Computed values

r²SCAN gives LuCo2Sn (Fm-3m) a cell volume (16 atoms) of 258.1 Å³. PBEsol predicts that ZrNiGe2 (P4/nmm) has a cell volume (Z = 2) of 126.2 Å³.